At the GGA-PBEsol level, tetragonal SnPtRh2 (P4/mmm) shows a resistivity ρ at 300 K of 19.8 micro-ohm cm.

At the GGA-PBEsol level, orthorhombic AlZnMoTi (Pmmm) shows a resistivity ρ at 300 K of 19.1 micro-ohm cm.

At the r2SCAN meta-GGA level, cubic Pt7Hf (Fm-3m) shows a resistivity ρ at 300 K of 16.2 micro-ohm cm.

According to GGA-PBEsol, orthorhombic PtNi (Pmma) has a resistivity ρ at 300 K of 7.1 micro-ohm cm.

According to r2SCAN meta-GGA, orthorhombic AlGaBa3Ge2 (Imm2) has a resistivity ρ at 300 K of 100.0 micro-ohm cm.

According to GGA-PBEsol, orthorhombic Ni3PdSi4 (Amm2) (biaxially strained by +2% in the (100) plane, cell otherwise fixed) has a resistivity ρ at 300 K of 13.6 micro-ohm cm.

At the r2SCAN meta-GGA level, orthorhombic NbWSi (Pmmn) shows a resistivity ρ at 300 K of 33.5 micro-ohm cm.

At the r2SCAN meta-GGA level, orthorhombic NiMg2La (Cmcm) shows a resistivity ρ at 300 K of 55.0 micro-ohm cm.

According to PBEsol with spin–orbit coupling, orthorhombic Pt2Mo (Immm) has a resistivity ρ at 300 K of 17.0 micro-ohm cm.

When unstrained AlTa2C (P63/mmc) is measured, the resistivity is 23 μΩ cm (273 K). According to GGA-PBEsol, rhombohedral AlTa2C (R3m) (using the V2AlC cell parameters) has a resistivity ρ at 300 K of 7.2 micro-ohm cm.

According to r2SCAN meta-GGA, CsCl-type YTl (Pm-3m) has a resistivity ρ at 300 K of 35.0 micro-ohm cm.

According to r2SCAN meta-GGA, hexagonal Sn3Zr5N (P6_3/mcm) has a resistivity ρ at 300 K of 79.7 micro-ohm cm.

According to r2SCAN meta-GGA, tetragonal ordered W0.5Mo2.5Al (P-4m2) has a resistivity ρ at 300 K of 22.9 micro-ohm cm.

At the GGA-PBEsol level, LaPt2PdSi2 (P-3m1) shows a resistivity ρ at 300 K of 17.6 micro-ohm cm.

At the r2SCAN meta-GGA level, anti-CdI2-type dititanium oxide shows a resistivity ρ at 300 K of 19.0 micro-ohm cm.

According to r2SCAN meta-GGA, TiCu3 (Pmmn) has a resistivity ρ at 300 K of 28.0 micro-ohm cm.